CuC2N3 (space group Cmcm) was studied in PET-MAD-S 1.6+D3(BJ) (machine-learned potential), where its conventional cell volume equals 316.0 Å³ and its number of formula units Z equals 4.
Within r2SCAN, Sr2InIrO6 (space group P21/c) is found to have a cell volume V (Z = 2) of 262.8 Å³ and a volume per atom of 13.14 Å³.
SiGe (space group P-6m2, no. 187) was studied in PET-MAD-S 1.6 (machine-learned potential), where its cell volume V equals 257.2 Å³ and its number of formula units Z equals 6.
Ti2TaNb3Mn6 (space group I4mm, no. 107) was studied in PBEsol, where its unit cell volume (24 atoms) equals 323.4 Å³ and its volume per atom equals 13.47 Å³.
Within GFN1-xTB (tight binding), ST12 Ge is found to have a unit cell volume of 268.3 Å³ and a number of atoms in the cell of 12.
nine-layer rhombohedral BaRuO3 was studied in HSE12s+SOC, where its volume of the conventional unit cell (hexagonal axes) equals 614.6 Å³ and its number of formula units Z equals 9.
In2AlAsSb2 (space group P3m1, no. 156) was studied in r2SCAN+rVV10, where its volume of the conventional unit cell equals 184.2 Å³, its number of formula units Z equals 1 and its volume per atom equals 30.70 Å³.
Ni3In2 (space group Fddd, no. 70) was studied in r2SCAN, where its volume of the conventional unit cell equals 592.5 Å³, its number of atoms in the cell equals 40 and its volume per atom equals 14.81 Å³.